HSE06 hybrid DFT run on gallium(III) arsenide (GaAs), Be–Be complex (Be_{Ga}–Be_{Ga}) (remark: shallow levels aren't counted) finished: only stable charge = -2 e